Calculated properties

r²SCAN+rVV10 run on monoclinic lead chromium sulfide (PbCr2S4) (space group P2/m) finished: heat of formation = -0.90 eV atom⁻¹
r²SCAN+U run on orthorhombic sodium manganese oxide (Na3MnO4) (space group Pmn21) finished: heat of formation = -1.77 eV atom⁻¹
r2SCAN run on ZrIn3 (space group I4/mmm) finished: heat of formation = -0.33 eV atom⁻¹
PET-OMAD-S (machine-learned potential) run on YScGaN3 (space group P3m1) finished: heat of formation = -1.31 eV atom⁻¹